DFT results

| crystal | symmetry | case | functional | largest long-lived local moment along one axis in paramagnetic DMFT [μ_B] | largest DMFT instantaneous local moment m_inst along the spin quantisation axis [μ_B] |
|---|---|---|---|---|---|
| Na2CoO3 | Cmc21 | double counting: fixed, kelvin: 600 | PBEsol+DMFT at 600 K with a fixed double counting, paramagnetic | 1.6 | 2.15 |
| FeCrCl4 | P-1 | double counting: fixed, kelvin: 600 | PBEsol+DMFT at 600 K with a fixed double counting, paramagnetic | 4.0 | 4.02 |
| CoNbCl6 | P1 | double counting: fixed, kelvin: 600 | PBEsol+DMFT at 600 K with a fixed double counting, paramagnetic | 2.6 | 2.62 |